According to r²SCAN, LuCoSi [Pnma] (remark: The state that began with all its spins parallel has moments of quite other sizes, and lies 19 meV per spin above this order in r2SCAN, which is far less than in the model. So its spins don't follow the model, and none of these values can be relied on) has a mean-field critical temperature of 214 K, a Curie-Weiss temperature θ_CW of -166 K, a spin-wave bandwidth of 356 meV and a speed of the fastest magnons of 75 km/s.
At the r²SCAN level, SrLaIrO6 [P-31c] shows a mean-field critical temperature of 221 K, a Curie-Weiss temperature θ_CW of 221 K and a spin-wave bandwidth of 81 meV.
According to r²SCAN, NiRh3Ga [Cmcm] has a mean-field critical temperature of 299 K.
According to r²SCAN, CaY3Mg6 [P21/m] has a mean-field critical temperature of 75 K, a Curie-Weiss temperature θ_CW of 67 K and a spin-wave bandwidth of 164 meV.
At the r²SCAN level, Ca2AgCoN2 [Pmmm] shows a mean-field critical temperature of 1310 K and a Curie-Weiss temperature θ_CW of -1030 K.